r²SCAN gives Cd6In [P4/mmm] a unit cell volume (Z = 1) of 165.8 Å³.
HSE gives CaTeSe2 [P4mm] a unit cell volume of 109.7 Å³ and a number of formula units Z of 1.
GGA-PBE predicts that Al2SnO5 [P-1] has a unit cell volume of 351.9 Å³, a number of formula units Z of 4 and a volume per atom of 11.00 Å³.
AM05 predicts that Mg3Sb2 [P-3m1] has a unit cell volume (Z = 1) of 129.5 Å³.
r²SCAN predicts that SrSbO2Cl [Cmcm] has a unit cell volume (Z = 4) of 376.2 Å³.
GGA-PBEsol gives Zn3SnTe4 [I-42m] a unit cell volume of 505.4 Å³ and a number of formula units Z of 2.
r²SCAN gives MgGaB3 [R-3m] a unit cell volume (hexagonal axes) of 305.1 Å³, a number of formula units Z of 6 and a volume per atom of 10.17 Å³.
GGA-PBEsol predicts that ThPd2Ge2 [I4/mmm] has a unit cell volume (10 atoms) of 184.7 Å³.
MACE-MPA-0 (a learned potential that was trained on PBE), at its own relaxed structure and not DFT's predicts that C15 LaRu2 [Fd-3m] has a unit cell volume of 457.4 Å³ and a number of atoms in the cell of 24.
r²SCAN predicts that Li6NiH8 [Fm-3m] has a unit cell volume of 487.2 Å³ and a number of atoms in the cell of 60.
r2SCAN+rVV10 predicts that Fe2ScSbS5 [P2_1/m] has a unit cell volume of 366.7 Å³ and a number of formula units Z of 2.
GGA-PBEsol gives TaNbW2C2 [P3m1] a unit cell volume of 77.76 Å³ and a number of formula units Z of 1.
MACE-MPA-0 (machine-learned potential) predicts that Mg2SnGeO6 [C2/m] has a unit cell volume of 207.9 Å³ and a number of formula units Z of 2.
PET-MAD-S 1.6 (machine-learned potential) gives Ti3Ge [Cmcm] a unit cell volume (16 atoms) of 255.5 Å³ and a volume per atom of 15.97 Å³.
GGA-PBEsol predicts that Mo4Ag3O12 [Im-3] has a unit cell volume of 447.1 Å³, a number of atoms in the cell of 38 and a volume per atom of 11.77 Å³.
r2SCAN+U predicts that Co3V2O7(OH)2 [P-3m1] has a unit cell volume of 216.6 Å³ and a number of formula units Z of 1.